| crystal | space group | case | theory | remark | result |
|---|---|---|---|---|---|
| tetragonal Sr-Ir-Zn-Sn compound SrIrZnSn2 | #129 | - | r²SCAN | - | electric field gradient V_zz at Sr 4.53 ×10²¹ V/m²; asymmetry parameter η of the Sr EFG tensor 0.00; abs(C_Q) for Sr 33.4 MHz; position of the highest-frequency peak in the strontium NQR spectrum 5.56 MHz; electric field gradient V_zz at Zn -2.77 ×10²¹ V/m²; asymmetry parameter η of the Zn EFG tensor 0.00 |
| monoclinic Ag2 Se1 Te2(100) | #12 | thickness t = 13.8 Å | HSE06 | - | E_vac − E_F 5.27 eV |
| amorphous Ti80Bi20 oxide | - | - | r2SCAN+rVV10 | a learned potential made the glass | volumetric mass density 5.168 g cm⁻³; modulus of elasticity in tension 109 GPa; average cation coordination number 5.78; mean nearest-neighbour bond distance 2.036 angstrom; ΔE_form -2.97 eV/atom |
| trigonal S2 Se1 Sn3 | #164 | - | r2SCAN+rVV10 | - | Sn 5s PDOS at E_F (states/eV/Sn atom) 0.004; Sn 5p PDOS at E_F (states/eV/Sn atom) 0.015; Se 4p PDOS at E_F (states/eV/Se atom) 0.006; S 3p PDOS at E_F (states/eV/S atom) 0.006 |
| MnCrSbF6 | C2/c | - | r2SCAN+U | without LO-TO splitting | highest optical phonon frequency at Γ 501 cm-1 |
| Ba7Cl2F12 | P-6 | - | r²SCAN | signs depend on the cell's orientation | piezoelectric matrix element e11 (stress-charge form) 0.15 C/m²; piezoelectric matrix element e22 (stress-charge form) 0.10 C/m² |
| rhombohedral Ba4RhO6 (barium rhodium oxide) | #167 | - | HSE06 | - | high-frequency dielectric constant 4.55; refr. index 2.13; refractive index anisotropy (Δn) 0.053; reflectivity below the band gap 0.131; α_el 24.7 Å³ per formula unit |
| ZrRuAg2 | P4/mmm | - | PET-OMat-S (machine-learned potential) | - | minimum optical phonon frequency ω_min at the Γ point (imaginary modes negative) 111.4 cm-1 |
| tetragonal Mn-Cu-Al compound MnCuAl2 | #123 | - | r²SCAN | - | calculated E_gap 0.00 eV |
| monoclinic La3Ni4Si2 (lanthanum nickel silicide) | #12 | - | r²SCAN | - | resistivity–mean free path product along the worst axis 37.1 ×10⁻¹⁶ Ω m² |
| tetragonal Hf2Ge (hafnium germanide) | #140 | - | HSE06 | - | minimum optical phonon frequency ω_min at the Γ point (imaginary modes negative) 80.74 cm-1 |
| Gd(SO4)(OH) | P21/c | at 300 K | r²SCAN | - | third-order force as a percentage of the second-order force for classical thermal displacements 13 |
| hexagonal Ge3 N1 Y5 | #193 | - | r2SCAN+rVV10 | - | ρ_calc 5.77 g cm⁻³; signed distance to the hull of all other phases (positive above) 16 meV/atom; cohesive energy of the solid 5.54 eV/atom; DOS(E_F) 0.10 per eV per atom |
| WN(0001) deposited on CoSi2(111) | - | - | r2SCAN+rVV10 | - | interface separation energy 4.92 J/m²; minimum distance across the interface d_min 2.43 angstrom; contact potential difference (CPD) 0.0651 eV |
| orthorhombic La-Zn-Sn compound La3Zn3Sn2 | #63 | - | r²SCAN | - | electric field gradient V_zz at Sn -7.40 ×10²¹ V/m²; asymmetry parameter η of the Sn EFG tensor 0.82 |
| Ga2AsP(112) [zincblende (110)] deposited on YScO3(100) | - | - | r2SCAN+rVV10 | - | interface separation energy 1.36 J/m²; minimum distance across the interface d_min 1.93 angstrom; interface dipole 1.42 eV |
| monoclinic As4 La3 P2 Y3 | #5 | - | PET-OMat-S (machine-learned potential) | - | transverse elastic wave velocity in the polycrystal 2.784 km s⁻¹; Debye temperature derived from elastic moduli 308.5 K |
| tetragonal B2 Ir11 Rh1 Sc2 Sn2 | #99 | - | r²SCAN | - | ΔE_f -0.52 eV/atom |
| V4MoFe3 | Pmmm | - | r²SCAN | - | average volume per atom 13.1 Å^3/atom |
| orthorhombic BaRhAs2 (barium rhodium arsenide) | #63 | - | r²SCAN | - | intensity reflection coefficient at 450 nm 42 %; intensity reflection coefficient at 550 nm 44 %; intensity reflection coefficient at 633 nm 46 %; intensity reflection coefficient at 650 nm 45 % |
| Tl2Cu3CrF12 | C2/m | - | r2SCAN+U | - | site-projected magnetic moment of Cr 1.64 μB |
| monoclinic Ge1 Lu12 O42 Si1 Zr10 | #8 | - | HSE06 | - | calculated E_gap 5.79 eV |
| trigonal Ba-Pd-Ag compound Ba6Pd2Ag(10-10) | #162 | top layer a half-occupied layer of Ba2Ag, then Ba2Pd | r²SCAN | - | surface formation energy 0.48 J/m² |
| Y3IrGa3 | C2/m | (010) surface, ending in Y3IrGa3 over Y3IrGa3 | r²SCAN | - | surface formation energy 1.51 J/m² |